Q: What does HSE06 with spin–orbit coupling give for p-type transport in tetragonal K₂PdH₄ (space group No. 139) (remark: The holes are so heavy that they may hop rather than move in bands, which the calculation assumes)?
A: The highest power factor over relaxation time (300 K) is 12 ×10¹⁰ W/(m K² s), the highest power factor over relaxation time (600 K) is 14 ×10¹⁰ W/(m K² s) and the highest power factor over relaxation time (900 K) is 12 ×10¹⁰ W/(m K² s).

Q: What does r2SCAN with spin–orbit coupling give for p-type transport in orthorhombic barium disilicate (BaSi₂O₅) (space group No. 62)?
A: The highest power factor over relaxation time (300 K) is 18 ×10¹⁰ W/(m K² s), the highest power factor over relaxation time (600 K) is 22 ×10¹⁰ W/(m K² s) and the highest power factor over relaxation time (900 K) is 20 ×10¹⁰ W/(m K² s).

Q: What does HSE06 with spin–orbit coupling give for electrons as charge carriers in monoclinic Cu₂SiS₃?
A: The highest power factor over relaxation time (300 K) is 14 ×10¹⁰ W/(m K² s), the highest power factor over relaxation time (600 K) is 35 ×10¹⁰ W/(m K² s) and the highest power factor over relaxation time (900 K) is 49 ×10¹⁰ W/(m K² s).

Task: estimate the HSE06 with spin–orbit coupling result for electrons as charge carriers in rhombohedral Ag₃NSeO₃ (space group No. 161).
Answer: highest power factor over relaxation time (300 K) 2.8 ×10¹⁰ W/(m K² s), highest power factor over relaxation time (600 K) 7.6 ×10¹⁰ W/(m K² s) and highest power factor over relaxation time (900 K) 14 ×10¹⁰ W/(m K² s)

Task: estimate the r2SCAN with spin–orbit coupling result for electrons in Ir2Se3 (space group R-3c) (remark: The undoped crystal's own electrons and holes change the coefficient by 10 μV/K or more up to 10¹⁸ per cm³ at 600 K and up to 10²⁰ at 900 K, and the second set's often at heavier doping and lower temperature too. Those values, of which some even have their sign reversed, hang on the gap, and on giving electrons and holes the same relaxation time. r2SCAN usually makes a gap too narrow. HSE06 gives these bands a gap of 1.07 eV).
Answer: highest power factor over relaxation time (with a coefficient of at least 100 microvolt per K, 300 K) 16 ×10¹⁰ W/(m K² s)

Q: What does HSE06 with spin–orbit coupling give for electrons as charge carriers in orthorhombic BaLaAuSeS₂ (space group No. 63)?
A: The highest power factor over relaxation time (with a coefficient of at least 100 microvolt per K, 300 K) is 6.0 ×10¹⁰ W/(m K² s).

Task: estimate the HSE06 with spin–orbit coupling result for electrons as charge carriers in hexagonal Te₂Se (space group No. 186).
Answer: highest power factor over relaxation time (600 K) 19 ×10¹⁰ W/(m K² s) and highest power factor over relaxation time (900 K) 31 ×10¹⁰ W/(m K² s)

Q: What does HSE06 with spin–orbit coupling give for electrons as charge carriers in tetragonal Y₂Cu₂O₂TeSe (space group No. 99)?
A: The highest power factor over relaxation time (300 K) is 10 ×10¹⁰ W/(m K² s), the highest power factor over relaxation time (600 K) is 30 ×10¹⁰ W/(m K² s) and the highest power factor over relaxation time (900 K) is 52 ×10¹⁰ W/(m K² s).